{"compound": "Ba2Mg2Ag", "space_group": "C2/c", "method": "DFT (r2SCAN)", "calculated density [g/cc]": 4.05}
{"compound": "Ca3SnSe4", "space_group": "P4/mmm", "method": "HSE06 with spin-orbit coupling", "E_inv (HSE06, negative for inverted bands) [eV]": 0.62, "bandgap calculated using HSE06 with SOC [eV]": 0.61, "topologically nontrivial band gap calculated with HSE06 [eV]": 0.00}